Computed values

YCrCl6 [C2] by r2SCAN+U+rVV10 => mean Cr spin magnetic moment including the spin polarization it induces 3 μ_B